Formula; Space group; Case; Method; Remark; Result
Sr2La4Mg2RuO12; I4/mmm; -; r2SCAN; -; V/N 14 Å³ per atom
wurtzite AlN; P63mc; Hf on Al's site next to Mg on Al's site; PBE0; -; "(+1/0) donor level above the valence band 0.60 eV; (0/-1) acceptor level above the valence band 5.75 eV"
F-43m ZnS(110) deposited on P-3m1 CaMg2As2(0001); -; -; r²SCAN+rVV10; -; "interface separation energy 0.783 J m⁻²; shortest nearest-neighbor distance across the interface 2.41 Å; interfacial dipole 1.46 eV"
F-43m CuBr(110)/I-42d CuInSe2(110) heterointerface; -; -; HSE06; not checked against measurements; "VBO (CuBr − CuInSe2) -0.15 eV; CBO (CuBr − CuInSe2) 1.29 eV"
La2RhPd3P4; P-4m2, #115; -; r2SCAN; -; "ω_p 3.44 eV; root-mean-square Fermi velocity 4.41 ×10⁵ m/s; ρλ 20.2 ×10⁻¹⁶ Ω m²; minimum plasma energy ħω_p 2.36 eV; highest plasma frequency ω_p in any direction 3.87 eV; product of resistivity and electron mean free path along the most favourable axis 15.5 ×10⁻¹⁶ Ω m²"
PtCu4Zn4; I4/mmm, #139; -; r2SCAN; -; "spectral width of the hyperbolic regime 0.00 eV; average interband contribution to Im(ε) in the 800–2500 nm range 26"
YbB2O4; Pbcn; -; r2SCAN; -; "principal EFG component V_zz at the B site 2.46 ×10²¹ V/m²; electric field gradient asymmetry η at the boron nucleus 0.54; unsigned quadrupole coupling constant (QCC) of B 2.41 MHz; highest NQR transition frequency for B 1.27 MHz"
Sc4SnS2; Cmcm; -; r2SCAN; -; "elastic stiffness C11 131 GPa; elastic stiffness C12 76.6 GPa; elastic stiffness C13 54.6 GPa; elastic stiffness C22 120 GPa; elastic stiffness C23 70.0 GPa; elastic stiffness C33 150 GPa"
PtCu2Al6; Immm, #71; -; r2SCAN; -; "principal EFG component V_zz at the Cu site -0.24 ×10²¹ V/m²; electric field gradient asymmetry η at the copper nucleus 0.05; unsigned quadrupole coupling constant (QCC) of Cu 1.27 MHz; highest NQR transition frequency for Cu 0.635 MHz"
CsFe2Se3; Cmcm, #63; -; r²SCAN+rVV10; -; "elastic stiffness C44 10.2 GPa; elastic stiffness C55 22.7 GPa; elastic stiffness C66 11.5 GPa"
Ba2Mg(BO3)2; R-3m, #166; T/K = 600; r2SCAN; -; "κ_L 1.6 W/(m K); lattice contribution to thermal conductivity in the isotopically pure limit 1.7 W/(m K); lattice thermal conductivity at a grain size of 100 nm 1.6 W/(m K); lattice thermal diffusivity 0.56 mm²/s; isochoric volumetric heat capacity 2.90 MJ/(m³ K); heat-capacity-weighted relative anharmonic linewidth (% of phonon frequency) 6.2"
Li5As4; C2/m, #12; F_i; r2SCAN; -; "interstitial fluorine binding energy 4.01 eV; relaxation volume of one F interstitial 15.2 Å3; ΔM_tot of the cell on adding one F atom 0.00 μ_B"
ordered BaZn0.75Hg0.25As; P1, #1; in the unit cell of Ca4Zn3HgAs4; MACE-MPA-0 (machine-learned potential); -; lowest ω_opt(Γ) (< 0 if imaginary) 41.89 cm-1
ordered PbSi0.25Ge0.75; P3m1, #156; biaxially strained by -0.75% in the (10-10) plane; SevenNet-0 (machine-learned potential); -; lowest ω_opt(Γ) (< 0 if imaginary) 13.85 cm-1
Rb2PO3F; Pnma, #62; valence-band holes; r²SCAN+SOC; The holes are so heavy that they may hop rather than move in bands, which the calculation assumes; "peak τ-scaled power factor σS²/τ at 300 K 7.8 ×10¹⁰ W/(m K² s); peak τ-scaled power factor σS²/τ at 600 K 8.1 ×10¹⁰ W/(m K² s); peak τ-scaled power factor σS²/τ at 900 K 6.7 ×10¹⁰ W/(m K² s)"
TaMo2Si6; C222, #21; -; r2SCAN; -; "principal EFG component V_zz at the Ta site -9.01 ×10²¹ V/m²; electric field gradient asymmetry η at the tantalum nucleus 0.21; unsigned quadrupole coupling constant (QCC) of Ta 690 MHz; highest NQR transition frequency for Ta 147 MHz; principal EFG component V_zz at the Mo site -2.81 ×10²¹ V/m²; electric field gradient asymmetry η at the molybdenum nucleus 0.28"
SrAl2; I41/amd; on the lattice of SrZn2; r2SCAN; -; "mean density of states in a window of roughly ±0.2 eV centred on E_F 0.635 states/eV per atom; direction-averaged Drude plasma frequency 4.009 eV; ħω_p,ab 4.136 eV; unscreened plasma frequency along c 3.743 eV; bulk resistivity × MFP, directional mean 15.12 10⁻¹⁶ Ω m²; basal-plane resistivity scaling figure of merit (ρ_0λ) 14.05 10⁻¹⁶ Ω m²"
NiPt2Cu; Pmmm; -; HSE06; without LO-TO splitting; ω_max(Γ) 228 cm-1
Al4BP5; R3m, #160; -; r²SCAN+D3(BJ)-ATM; -; V/N 19 Å³ per atom
Ca3AlN3; P21/c, #14; -; r2SCAN; -; "electron polaron coupling constant α 1.29; electron-polaron binding energy E_b 78 meV; effective mass of the electron polaron 0.49 m₀; effective longitudinal optical phonon frequency 59 meV"
Dy2Pd2Pb; P4/mbm; -; r2SCAN; -; "Dy 5d orbital occupancy per atom 2.0; E_F-referenced center of mass of the occupied Dy 5d partial DOS -2.57 eV; Pd 4d orbital occupancy per atom 9.3; E_F-referenced center of mass of the occupied Pd 4d partial DOS -3.45 eV; Pb 6s orbital occupancy per atom 1.5; E_F-referenced center of mass of the occupied Pb 6s partial DOS -8.93 eV"
AgAsF6; R-3, #148; electrons as charge carriers; r²SCAN+SOC; -; "thermoelectric power (TEP) at 300 K with doping of 1e+18 per cubic centimetre -434 μV K⁻¹; thermoelectric power (TEP) at 300 K with doping of 1e+19 per cubic centimetre -241 μV K⁻¹; thermoelectric power (TEP) at 300 K with doping of 1e+20 per cubic centimetre -84 μV K⁻¹"
Cs4NiAs2; R-3m; -; r²SCAN+rVV10; -; heat of formation -0.4 eV/atom
GdAl3; R-3m, #166; -; r2SCAN; -; "mean Bader effective charge Q_B of Gd 1.15 e; mean Bader effective charge Q_B of Al -0.38 e"